Simulation summary

r2SCAN gives Sr2Rh3AgSn4 [P-4m2, tetragonal] a volumetric mass density of 7.72 g/cm^3.